Simulation summary

compound	symmetry	theory	result
orthorhombic Ba3GeSe4	Pmn2_1, no. 31	r2SCAN+rVV10	volume of the conventional unit cell (16 atoms) 547.0 Å³; volume per atom 34.19 Å³
monoclinic CuF8Mo2	P2/m, no. 10	r2SCAN+U	unit-cell volume (11 atoms) 155.9 Å³; volume per atom 14.17 Å³
KLiPbCl4	P21/m	r2SCAN+rVV10	volume of the unit cell (Z = 2) 362.5 Å³; volume per atom 25.89 Å³
rhombohedral CHfNSi	R3m, no. 160	PET-OMat-S (machine-learned potential)	conventional cell volume (hexagonal axes) 123.0 Å³; number of formula units Z 3
trigonal ordered CuAl0.5Ga0.5O2	P-3m1, no. 164	MACE-MPA-0 (machine-learned potential)	unit cell volume (8 atoms) 86.90 Å³; volume per atom 10.86 Å³
trigonal In3Ir2	P-3m1, no. 164	MACE-MPA-0 (machine-learned potential)	cell volume V 100.2 Å³; number of atoms in the cell 5; volume per atom 20.03 Å³
InGa2BSb4	P3m1	DFT (PBE)	volume of the conventional unit cell 227.7 Å³; number of formula units Z 1; volume per atom 28.46 Å³
Fe4Ti2O9	Cc	r2SCAN+U	unit cell volume (Z = 4) 625.2 Å³
CuHg2Te3	Imm2	r2SCAN+rVV10	volume of the conventional unit cell 368.2 Å³; number of formula units Z 2
rock-salt SbSc	Fm-3m, no. 225	DFT (r2SCAN)	unit cell volume (8 atoms) 203.5 Å³
Ti2W2Co3PtSi8	C2/m	PET-OMat-S (machine-learned potential)	cell volume V 438.0 Å³; number of formula units Z 2; volume per atom 13.69 Å³
orthorhombic Co2NbTa2W	Fmm2, no. 42	DFT (PBEsol)	unit cell volume (24 atoms) 353.5 Å³; volume per atom 14.73 Å³